Simulation summary

We ran r2SCAN+rVV10 on tetragonal CrNi₂Ag (P4/mmm) and found that its cell volume V is 48.57 Å³ and its number of atoms in the cell is 4. When rhombohedral Sn₉Si (R3m) is calculated with GFN1-xTB (tight binding), the volume of the conventional unit cell (hexagonal axes) is 987.9 Å³, the number of formula units Z is 3 and the volume per atom is 32.93 Å³. We ran DFT (PBEsol) on cubic niobium (Im-3m) and found that its cell volume is 34.92 Å³ and its number of atoms in the cell is 2. When rhombohedral InGaCrAlO₆ (R3) is calculated with r2SCAN meta-GGA, the unit cell volume (hexagonal axes, 30 atoms) is 300.1 Å³.